First-principles data

Mo5B2As [I4/mcm] by DFT-r2SCAN → wavelength of the reflectance dip 400 nm, R at the reflectance dip 44 %
CaF2-type CoSi2 by DFT-r2SCAN → wavelength of the reflectance dip 600 nm, R at the reflectance dip 20 %
Sc2Rh3Zn [No. 164] by DFT-r2SCAN → wavelength of the reflectance dip 400 nm, R at the reflectance dip 37 %
Sc8SiAs3Te4 [No. 166] by DFT-r2SCAN → wavelength of the reflectance dip 480 nm, R at the reflectance dip 34 %
Sc5CSe4 [No. 139] by DFT-r2SCAN → wavelength of the reflectance dip 650 nm, R at the reflectance dip 19 %
Sr3Sn4 [Cmcm] by DFT-r2SCAN → wavelength of the reflectance dip 420 nm, R at the reflectance dip 49 %
Mo2IrB2 [No. 127] by DFT-r2SCAN → wavelength of the reflectance dip 600 nm, R at the reflectance dip 53 %
ZrIr4Zn2Ga [No. 123] by DFT-r2SCAN → wavelength of the reflectance dip 630 nm, R at the reflectance dip 45 %
Zr2Pt9Bi [No. 123] by DFT-r2SCAN → wavelength of the reflectance dip 530 nm, R at the reflectance dip 55 %
BaCa2Zn [No. 123] by DFT-r2SCAN → wavelength of the reflectance dip 620 nm, R at the reflectance dip 56 %
Mn2PaO6 [No. 139] by r2SCAN+U → wavelength of the reflectance dip 490 nm, R at the reflectance dip 19 %
MnNi4Au [F-43m] by DFT-r2SCAN → wavelength of the reflectance dip 410 nm, R at the reflectance dip 51 %